Fr₂MgH₄ in #12 | r²SCAN+rVV10 | magnetic moment per atom: 0.0 μB per atom